In2PaTaO8 [No. 65] by r2SCAN meta-GGA → electric field gradient Vzz at In -5.91 ×10²¹ V/m², electric field gradient asymmetry η at the indium nucleus 0.15, modulus of the indium nuclear quadrupole coupling e²Qq/h 110 MHz, highest nuclear quadrupole resonance frequency of indium 18.3 MHz, electric field gradient Vzz at Pa 66.6 ×10²¹ V/m², electric field gradient asymmetry η at the protactinium nucleus 0.46
MnWO4 [No. 119] by r2SCAN+U → magnetic moment per atom 0.0 μB per atom
Fe3Co4Al [No. 123], aluminum–iron anti-site defect pair, charge: 0 by r2SCAN meta-GGA → energy cost of swapping two nearby atoms -0.06 eV
SrTaSbO6 [No. 163], free carriers (electrons) by HSE06 + spin-orbit coupling → Seebeck coefficient at 600 K and a carrier concentration of 1e+18 cm⁻³ -634 μV K⁻¹, Seebeck coefficient at 600 K and a carrier concentration of 1e+19 cm⁻³ -435 μV K⁻¹, Seebeck coefficient at 600 K and a carrier concentration of 1e+20 cm⁻³ -237 μV K⁻¹, Seebeck coefficient at 600 K and a carrier concentration of 1e+21 cm⁻³ -58 μV K⁻¹